Computed values

compound & symmetry & functional & result \\
\hline
Nb3Rh2Bi2 & P4/mmm & r2SCAN+rVV10 & unit cell volume 148.5 Å³; number of atoms in the cell 7 \\
Ba$_{2}$ZrTiO$_{6}$ & P4/mmm, #123 & SevenNet-l3i5 (machine-learned potential) & unit cell volume 142.5 Å³; number of formula units Z 1; volume per atom 14.25 Å³ \\
Li3Ta8Os3Ir5Sn5Ge3 & Pmm2 & r2SCAN & unit cell volume 468.5 Å³; number of atoms in the cell 27 \\
HfPtTi$_{2}$S$_{8}$ & P3m1, #156 & r2SCAN+rVV10 & unit cell volume (Z = 1) 240.9 Å³; volume per atom 20.08 Å³ \\
SrMgPd$_{2}$ & R$\bar{3}$m, #166 & N12 & unit cell volume (hexagonal axes, Z = 3) 269.8 Å³ \\
AgLaO2 & P63/mmc & SevenNet-l3i5 (machine-learned potential) & unit cell volume (8 atoms) 158.5 Å³ \\
RuCuZn$_{2}$ & Fm$\bar{3}$m, #225 & HSE06 & unit cell volume (Z = 4) 209.6 Å³ \\
Hf$_{3}$Ag & P4/mmm, #123 & LAK & unit cell volume (4 atoms) 87.87 Å³ \\
C$_{24}$H$_{28}$Ni$_{2}$ & P$\bar{1}$, #2 & r2SCAN+rVV10 & unit cell volume (54 atoms) 462.2 Å³; volume per atom 8.560 Å³ \\
ScGa2AlN4 & Pm & PET-MAD-S 1.6 (machine-learned potential) & unit cell volume (8 atoms) 94.84 Å³ \\
CuIn$_{15}$O$_{24}$ & R$\bar{3}$, #148 & r2SCAN & unit cell volume (hexagonal axes) 1547 Å³; number of formula units Z 3 \\
Mg2Zn2S3Te & Amm2 & MS-PBEl & unit cell volume 382.7 Å³; number of formula units Z 2 \\
CuInSeS & I2$_{1}$2$_{1}$2$_{1}$, #24 & r2SCAN & unit cell volume (16 atoms) 365.3 Å³; volume per atom 22.83 Å³ \\
Zr$_{4}$Pd$_{2}$Bi$_{5}$Sb & Fmm2, #42 & PET-OMat-S (machine-learned potential) & unit cell volume (Z = 4) 1166 Å³ \\
ordered Ge$_{0.2}$Si$_{0.8}$C & I$\bar{4}$m2, #119 & mBEEF & unit cell volume 210.7 Å³; number of atoms in the cell 20; volume per atom 10.53 Å³ \\
WIn$_{2}$PO$_{8}$ & Cmmm, #65 & MS1 & unit cell volume 266.9 Å³; number of formula units Z 2 \\